First-principles data

With r2SCAN+rVV10 with HSE06 band edges, we obtain for MgB9N(0001) with an indium antimonide (111)A overlayer a valence band lineup (InSb measured from MgB9N) of 0.69 eV and a conduction band lineup (InSb measured from MgB9N) of -1.58 eV. Calculations on rubidium sulfide (110) with a lead sesquioxide (100) overlayer with r2SCAN+rVV10 with HSE06 band edges yield a valence band lineup (Pb2O3 measured from Rb2S) of -0.981 eV and a conduction band lineup (Pb2O3 measured from Rb2S) of -1.95 eV. Calculations on Pnma Sb2Se3(100) on Pnma LaScO3(001) with r2SCAN+rVV10 with HSE06 band edges yield a valence band lineup (Sb2Se3 measured from LaScO3) of 1.64 eV and a conduction band lineup (Sb2Se3 measured from LaScO3) of -2.85 eV. Calculations on molybdenum diselenide (0001) with a tin tungstate (010) overlayer with r2SCAN+rVV10 with HSE06 band edges yield a valence band lineup (SnWO4 measured from MoSe2) of -0.212 eV and a conduction band lineup (SnWO4 measured from MoSe2) of 0.164 eV. Calculations on Pnma SrCaGe(001) on R-3c AlF3(0001) with r2SCAN+rVV10 with HSE06 band edges yield a valence band lineup (SrCaGe measured from AlF3) of 8.25 eV and a conduction band lineup (SrCaGe measured from AlF3) of -1.64 eV. Calculations on InGaAs2(112) [zincblende (110)] with a silver indium selenide (110) overlayer, coincidence cell 2 with HSE06 (remark: not checked against measurements) yield a valence band lineup (AgInSe2 measured from InGaAs2) of -0.58 eV and a conduction band lineup (AgInSe2 measured from InGaAs2) of -0.28 eV. Calculations on InGaP2(112) [zincblende (110)] with a cubic cadmium sulfide (110) overlayer, coincidence cell 2 with r2SCAN+rVV10 with HSE06 band edges (remark: not checked against measurements) yield a valence band lineup (CdS measured from InGaP2) of -1.00 eV and a conduction band lineup (CdS measured from InGaP2) of -0.67 eV. Calculations on P213 RuGe(100) on Pnma CaH2(100) with r2SCAN+rVV10 with HSE06 band edges yield a valence band lineup (RuGe measured from CaH2) of 2.02 eV and a conduction band lineup (RuGe measured from CaH2) of -1.56 eV. With r2SCAN+rVV10 with HSE06 band edges, we obtain for tetragonal germanium dioxide (110) with a potassium tantalate (110) overlayer a valence band lineup (KTaO3 measured from GeO2) of 0.16 eV and a conduction band lineup (KTaO3 measured from GeO2) of -0.16 eV. With r2SCAN+rVV10 with HSE06 band edges, we obtain for chromium nitride (100) with a barium indate (100) overlayer a valence band lineup (Ba2In2O5 measured from CrN) of 0.22 eV and a conduction band lineup (Ba2In2O5 measured from CrN) of 0.78 eV. With r2SCAN+rVV10 with HSE06 band edges, we obtain for disilicon dinitride oxide (100) with a platinum tetrafluoride (010) overlayer, coincidence cell 3 a valence band lineup (PtF4 measured from Si2N2O) of -0.981 eV and a conduction band lineup (PtF4 measured from Si2N2O) of -4.33 eV. Calculations on Si3Ge(112) [diamond structure (110)] with a lanthanum tantalate (100) overlayer with r2SCAN+rVV10 with HSE06 band edges yield a valence band lineup (LaTaO4 measured from Si3Ge) of -4.32 eV and a conduction band lineup (LaTaO4 measured from Si3Ge) of -0.147 eV. With r2SCAN+rVV10 with HSE06 band edges, we obtain for dicalcium silicate (100) with a Ba4As2O(001) overlayer a valence band lineup (Ba4As2O measured from Ca2SiO4) of 4.18 eV and a conduction band lineup (Ba4As2O measured from Ca2SiO4) of -0.617 eV. With r2SCAN+rVV10 with HSE06 band edges, we obtain for hafnium disulfide (0001) with a copper scandium oxide (10-10) overlayer a valence band lineup (CuScO2 measured from HfS2) of 0.60 eV and a conduction band lineup (CuScO2 measured from HfS2) of 2.40 eV. With r2SCAN+rVV10 with HSE06 band edges, we obtain for cuprous chromite (1-102) with a calcium selenide (100) overlayer a valence band lineup (CaSe measured from CuCrO2) of 0.287 eV and a conduction band lineup (CaSe measured from CuCrO2) of -0.127 eV. With r2SCAN+rVV10 with HSE06 band edges, we obtain for P41212 SiO2(001) on R-3m CdCN2(01-12) a valence band lineup (SiO2 measured from CdCN2) of -2.12 eV and a conduction band lineup (SiO2 measured from CdCN2) of 1.83 eV. Calculations on I-42d ZnGeAs2(100) on P-4m2 Ga2AsP(001) [zincblende (100)], fit 3 with r2SCAN+rVV10 with HSE06 band edges (remark: not checked against measurements) yield a valence band lineup (ZnGeAs2 measured from Ga2AsP) of 0.31 eV and a conduction band lineup (ZnGeAs2 measured from Ga2AsP) of -0.42 eV. With r2SCAN+rVV10 with HSE06 band edges, we obtain for boron phosphide (110) with a lanthanum gallate (100) overlayer a valence band lineup (LaGaO3 measured from BP) of -2.98 eV and a conduction band lineup (LaGaO3 measured from BP) of 0.57 eV. Calculations on magnesium germanium arsenide (001) with a cubic copper(I) iodide (100) overlayer with r2SCAN+rVV10 with dielectric-dependent hybrid r2SCAN band edges (remark: not checked against measurements) yield a valence band lineup (CuI measured from MgGeAs2) of 0.34 eV and a conduction band lineup (CuI measured from MgGeAs2) of 1.59 eV. Calculations on rhombohedral molybdenum disulfide (0001) with a hafnium disulfide (0001) overlayer with r2SCAN+rVV10 with HSE06 band edges yield a valence band lineup (HfS2 measured from MoS2) of -1.12 eV and a conduction band lineup (HfS2 measured from MoS2) of -0.69 eV. Calculations on GST(0001) with a lithium telluride (111) overlayer with r2SCAN+rVV10 with HSE06 band edges yield a valence band lineup (Li2Te measured from Ge2Sb2Te5) of -0.43 eV and a conduction band lineup (Li2Te measured from Ge2Sb2Te5) of 2.15 eV. With r2SCAN+rVV10 with HSE06 band edges, we obtain for strontium orthotitanate (001) with a rhombohedral barium titanate (11-20) overlayer a valence band lineup (BaTiO3 measured from Sr2TiO4) of -1.19 eV and a conduction band lineup (BaTiO3 measured from Sr2TiO4) of -1.06 eV. Calculations on praseodymium nitride (100) with a PbTi3O7(100) overlayer with r2SCAN+rVV10 with HSE06 band edges (remark: 4f levels left out) yield a valence band lineup (PbTi3O7 measured from PrN) of -2.08 eV and a conduction band lineup (PbTi3O7 measured from PrN) of 0.783 eV. With r2SCAN+rVV10, we obtain for silver indium sulfide (110) with an indium phosphide (110) overlayer, coincidence cell 2 (remark: not checked against measurements) a valence band lineup (InP measured from AgInS2) of 0.22 eV and a conduction band lineup (InP measured from AgInS2) of 0.48 eV.